| compound | symmetry | theory | highest DMFT-calculated instantaneous local moment along the quantization axis [Bohr magnetons] | maximum persistent local magnetic moment along one axis in the paramagnetic state (DMFT) [Bohr magnetons] | paramagnetic bandgap E$_{g}$ calculated with DMFT [eV] |
|---|---|---|---|---|---|
| Gd$_{3}$RuO$_{7}$ | #36 | PBEsol+DMFT at 600 K, paramagnetic | 2.65 | 2.32 | 0.9 |